Y₄Si₂C (C2/m, no. 12) / r²SCAN / volume: 21.9 Å³/atom